Calculations on Co₃Tl₂O₈ (space group C2/m) with PET-OMat-S (machine-learned potential) yield a unit cell volume (Z = 2) of 296.6 Å³ and a volume per atom of 11.41 Å³.
Calculations on Cu₃Pb (space group P4/nmm) with DFT-r2SCAN yield a conventional cell volume of 133.3 Å³ and a number of atoms in the cell of 8.
With DFT-HSE06, we obtain for bismuth orthoarsenate (space group I4₁/a) a unit-cell volume (Z = 4) of 302.9 Å³.
With DFT-r2SCAN, we obtain for Ca₃Ni₂Si₃ (space group Cmcm) a cell volume of 619.8 Å³ and a number of formula units Z of 4.
Calculations on Li2SnGeS4 (space group I-42m) with PET-OMat-S (machine-learned potential) yield a conventional cell volume of 333.4 Å³, a number of formula units Z of 2 and a volume per atom of 20.84 Å³.
Calculations on TlAg₂IrCl₆ (space group R-3) with r²SCAN+rVV10 yield a unit-cell volume (hexagonal axes) of 767.7 Å³ and a number of atoms in the cell of 30.
With DFT-r2SCAN, we obtain for Chevrel-phase BaMo₆S₈ a cell volume (hexagonal axes) of 905.4 Å³ and a number of atoms in the cell of 45.
With DFT-HSE06, we obtain for Ca₆La₅InGa₁₈O₆S₃₆ (space group P1) a unit cell volume (72 atoms) of 1579 Å³ and a volume per atom of 21.93 Å³.
With DFT-PBEsol, we obtain for NiRhH₂ (space group R-3m) a volume of the unit cell (hexagonal axes, Z = 3) of 85.32 Å³.
Calculations on Mn₄HgS₄Te (space group Cm) with DFT-r2SCAN yield a conventional cell volume (20 atoms) of 491.9 Å³ and a volume per atom of 24.59 Å³.
With DFT-PBEsol, we obtain for LiMgPdSn (space group P4/nmm) a volume of the conventional unit cell of 135.9 Å³ and a number of formula units Z of 2.
With DFT (LDA), we obtain for Ti₂Se (space group P6₃/mmc) a unit-cell volume (6 atoms) of 99.35 Å³.
Calculations on MgSn₂O₃ (space group Pmm2) with rVV10 yield a volume of the conventional unit cell of 220.7 Å³, a number of atoms in the cell of 12 and a volume per atom of 18.39 Å³.
With r²SCAN+rVV10, we obtain for MnCu₄C₂S₂ (space group P-1) a conventional cell volume (Z = 8) of 1026 Å³.
With PET-MAD-S 1.6 (machine-learned potential), we obtain for half-Heusler LiCdSb a unit cell volume of 297.5 Å³, a number of atoms in the cell of 12 and a volume per atom of 24.79 Å³.
Calculations on Sn₂SeS (space group R3m) with DFT-r2SCAN yield a volume of the unit cell (hexagonal axes) of 320.4 Å³ and a number of formula units Z of 3.
With r²SCAN+rVV10, we obtain for B1 cadmium monosulfide a volume of the conventional unit cell of 160.0 Å³ and a number of formula units Z of 4.
Calculations on WSSe (space group Pm) with GFN1-xTB (tight binding) (remark: doubtful: it relaxed to a cell whose proportions differ from the given one's by over 8%) yield a unit cell volume of 214.3 Å³ and a number of atoms in the cell of 12.
With HSE06+D3, we obtain for carbon bisulfide (space group P4₂/mnm) a conventional cell volume of 186.2 Å³, a number of formula units Z of 2 and a volume per atom of 31.03 Å³.
With DFT-PBEsol, we obtain for thortveitite-type manganese(II) diarsenate (remark: not the ground state) a cell volume (22 atoms) of 274.9 Å³.
With DFT-PBEsol, we obtain for ThCr2Si2-type BaRh₂As₂ (space group I4/mmm) a conventional cell volume of 206.7 Å³, a number of formula units Z of 2 and a volume per atom of 20.67 Å³.
With MACE-MPA-0 (machine-learned potential), we obtain for ordered Cs₀.₂₅K₀.₇₅Cl (space group Cmmm) a conventional cell volume of 568.0 Å³, a number of atoms in the cell of 16 and a volume per atom of 35.50 Å³.
Calculations on LiGaO2 (space group Pna21) with DFT-r2SCAN yield a cell volume of 172.4 Å³, a number of atoms in the cell of 16 and a volume per atom of 10.77 Å³.
With SevenNet-0 (machine-learned potential), we obtain for ScGaAl2O6 (space group Pm) a cell volume of 215.7 Å³ and a number of formula units Z of 2.
Calculations on In₂GaAlSb₂As₂ (space group P1) with HISS+SOC yield a unit cell volume of 224.1 Å³ and a number of formula units Z of 1.
With DFT-r2SCAN, we obtain for Ag₂In (space group P6₃/mmc) a cell volume V of 114.7 Å³ and a number of atoms in the cell of 6.
Calculations on ordered Sn₀.₂₅Ge₀.₅Si₀.₂₅O₂ (space group Cmmm) with MACE-MPA-0+D3(BJ) (machine-learned potential) yield a unit cell volume of 234.7 Å³ and a number of atoms in the cell of 24.
With PET-OMat-S (machine-learned potential), we obtain for Mo₃Co₅ (space group Cmmm) a cell volume V of 196.4 Å³ and a number of formula units Z of 2.
With r²SCAN+U, we obtain for CaFe2O4 (space group P21) a volume of the unit cell of 389.8 Å³, a number of formula units Z of 4 and a volume per atom of 13.92 Å³.
With SevenNet-l3i5 (machine-learned potential), we obtain for Tl3SeO4F (space group I4/mcm) a conventional cell volume of 716.1 Å³ and a number of formula units Z of 4.
With DFT (LDA), we obtain for La₂Ag₄AlGa (space group R-3m) a unit cell volume (hexagonal axes) of 494.8 Å³ and a number of formula units Z of 3.
Calculations on Zn₂Y₂Cu₂As₃P (space group Cm) with DFT-PBEsol yield a cell volume of 369.0 Å³, a number of formula units Z of 2 and a volume per atom of 18.45 Å³.